Calculated properties

monoclinic NiAu2ScO6 (space group C2/c, no. 15) by r2SCAN+U -> quadrupole coupling size (Sc) 35.6 MHz, highest NQR line (Sc) 7.33 MHz
Cmcm ScGe(010) on Pm-3m SrTiO3(100) by r2SCAN+rVV10 -> shortest distance across 2.38 Å, interface dipole -0.971 eV
AgCd3Br8 (space group C2/m) by DFT-HSE06 -> theoretical band gap 0.58 eV
CuAu-I ordered InGaAs2 (space group P-4m2, no. 115), H interstitial, at the defect's most favorable μ limit by r2SCAN+rVV10 with HSE06 band edges (remark: further charges may be stable) -> formation energy with Fermi level at valence band top (charge +1) 1.39 eV, formation energy with Fermi level at valence band top (charge -1) 2.75 eV
hexagonal CaMgGe (space group P-62m, no. 189), under uniaxial strain of +1.6% in the [0001] direction by DFT-HSE06 -> theoretical smallest direct gap 0.208 eV, median energy of the optical transitions 2.493 eV
Sr2CdBiSb (space group Cmc21) by DFT-HSE06 -> theoretical band gap 0.70 eV
4H-SiC, Be–Sc defect pair (Be_Si–Sc_Si) by DFT-HSE06 (remark: Be_Si–Sc_Si can rearrange into a lower defect) -> net spin moment (charge 0) 1 μB, net spin moment (charge -1) 0 μB, net spin moment (charge -2) 1 μB, net spin moment (charge -3) 0 μB
monoclinic RbGaS2 (space group C2/c, no. 15), P incorporated on the S sublattice by DFT-r2SCAN -> room-temperature width of the acceptor's emission band 0.40 eV